Ba6PdAg2 (P2_1/c) by r²SCAN => energy above the convex hull 14 meV atom⁻¹, cohesive energy per atom 2.71 eV atom⁻¹, crystallographic density Dx 4.61 g cm⁻³
delta-Pd2Al3 by PBEsol => minimum optical phonon frequency ω_min at the Γ point (imaginary modes negative) 147.1 cm-1
CrNi3S4 (P-43m) by r²SCAN => minimum optical phonon frequency ω_min at the Γ point (imaginary modes negative) 106.7 cm-1
CsSbS6 (P2_1/c) by r2SCAN+rVV10 => shear elastic modulus 8.3 GPa, Young's modulus (Y) 21.0 GPa, ν 0.27, crystallographic density Dx 3.25 g cm⁻³, bulk modulus B 14.7 GPa, universal anisotropy 0.32
Ba3Fe2WO9(10-12) slab (P6_3mc) by r2SCAN+U => specific surface energy 1.05 J/m2
Mn3Fe2Ge3 (P6_3/mcm) by r²SCAN => mean Bader charge on manganese atoms 0.56 e, mean Bader charge on iron atoms 0.19 e, mean Bader charge on germanium atoms -0.69 e
BaMg(CO3)2 (R-3c), Tb replacing Ba, defect formation energy minimized over growth conditions by r2SCAN with HSE06 band edges (remark: further charges may be stable) => ΔEf(q = +1) with the Fermi energy at the VBM -1.38 eV, ΔEf(q = 0) with the Fermi energy at the VBM 3.24 eV, ΔEf(q = -1) with the Fermi energy at the VBM 7.95 eV, ΔEf(q = -2) with the Fermi energy at the VBM 13.34 eV, ΔEf(q = -3) with the Fermi energy at the VBM 18.91 eV
Mn(PO4)F (P-1), T/K = 600 by r2SCAN+U => median heat-carrier MFP 17 nm, median group velocity of heat-carrying phonons 3.8 km s⁻¹, median heat-carrier lifetime 4.1 ps